Calculated properties

When HfNbZn6 in P4/mmm is calculated with PBEsol+DMFT, the maximum PM-phase persistent d-shell moment is 0.206 Bohr magnetons, the largest unscreened (instantaneous) d-shell local moment is 1.779 Bohr magnetons and the quasiparticle mass renormalisation is 1.065. When Ru2IrO6 in P-3m1 is calculated with PBEsol+DMFT, the maximum PM-phase persistent d-shell moment is 0.100 Bohr magnetons, the largest unscreened (instantaneous) d-shell local moment is 1.275 Bohr magnetons and the quasiparticle mass renormalisation is 1.082. When Fe4Co3NiB4 in Amm2 is calculated with PBEsol+DMFT, the maximum PM-phase persistent d-shell moment is 1.125 Bohr magnetons, the largest unscreened (instantaneous) d-shell local moment is 2.049 Bohr magnetons and the quasiparticle mass renormalisation is 2.177. When CrP2Se6 in R3 ((0001) biaxial strain, ε = -3%) is calculated with PBEsol+DMFT, the maximum PM-phase persistent d-shell moment is 3.052 Bohr magnetons and the largest unscreened (instantaneous) d-shell local moment is 3.321 Bohr magnetons. When Zr3Ti3CuSe2 in P-62m is calculated with PBEsol+DMFT, the maximum PM-phase persistent d-shell moment is 0.136 Bohr magnetons, the largest unscreened (instantaneous) d-shell local moment is 1.640 Bohr magnetons and the quasiparticle mass renormalisation is 1.133. We ran PBEsol+DMFT on VWP2 in P-3m1 and found that its maximum PM-phase persistent d-shell moment is 0.183 Bohr magnetons, its largest unscreened (instantaneous) d-shell local moment is 1.845 Bohr magnetons and its quasiparticle mass renormalisation is 1.164. When CoPt2Cu4 in Immm is calculated with PBEsol+DMFT, the maximum PM-phase persistent d-shell moment is 1.581 Bohr magnetons and the largest unscreened (instantaneous) d-shell local moment is 1.835 Bohr magnetons. We ran PBEsol+DMFT on a (10-10) surface slab of Mg6MnGa2 (slab thickness of about 14 Å, indexed in the ordered cell, Ga atoms nearest the surface replaced with Sn) and found that its maximum PM-phase persistent d-shell moment is 3.236 Bohr magnetons and its largest unscreened (instantaneous) d-shell local moment is 3.392 Bohr magnetons. When Co2B in I4/mcm is calculated with PBEsol+DMFT, the maximum PM-phase persistent d-shell moment is 0.464 Bohr magnetons, the largest unscreened (instantaneous) d-shell local moment is 1.494 Bohr magnetons and the quasiparticle mass renormalisation is 1.778. We ran PBEsol+DMFT on Ca3MnN4 in Pmn2_1 and found that its maximum PM-phase persistent d-shell moment is 0.916 Bohr magnetons and its largest unscreened (instantaneous) d-shell local moment is 1.954 Bohr magnetons. When Heusler TiCo2Al is calculated with PBEsol+DMFT, the maximum PM-phase persistent d-shell moment is 0.339 Bohr magnetons, the largest unscreened (instantaneous) d-shell local moment is 1.581 Bohr magnetons and the quasiparticle mass renormalisation is 1.639. When a (110)-oriented surface of Ti2MnFe in Fm-3m (film thickness 8.3 Å) is calculated with PBEsol+DMFT, the maximum PM-phase persistent d-shell moment is 2.341 Bohr magnetons and the largest unscreened (instantaneous) d-shell local moment is 2.873 Bohr magnetons. We ran PBEsol+DMFT on oP10-FeB4 and found that its maximum PM-phase persistent d-shell moment is 0.161 Bohr magnetons, its largest unscreened (instantaneous) d-shell local moment is 1.597 Bohr magnetons and its quasiparticle mass renormalisation is 1.175. When Be substituting for Si in B20 CoSi in P213 (25% Be) is calculated with PBEsol+DMFT, the maximum PM-phase persistent d-shell moment is 0.195 Bohr magnetons and the largest unscreened (instantaneous) d-shell local moment is 1.292 Bohr magnetons. When a neutral barium vacancy (V_Ba) (site 1 of 2) in Ba3RuCu2O9 in P-3m1 (30-atom supercell) is calculated with PBEsol+DMFT, the maximum PM-phase persistent d-shell moment is 0.435 Bohr magnetons and the largest unscreened (instantaneous) d-shell local moment is 1.749 Bohr magnetons. We ran PBEsol+DMFT on NiPt in Pmma (at 9 GPa) and found that its maximum PM-phase persistent d-shell moment is 0.311 Bohr magnetons, its largest unscreened (instantaneous) d-shell local moment is 1.059 Bohr magnetons and its quasiparticle mass renormalisation is 1.595.